## BaRuRhB2 [I-4m2, No. 119]
DFT-r2SCAN results
average volume per atom: 17.8 Å³/atom

## PbSiO3 [P2_12_12_1, No. 19]
DFT-PBE results
E_form: -2.15 eV atom⁻¹
experiment: PbSiO3 (phase not stated): formation enthalpy -1145.7 kJ/mol (298 K)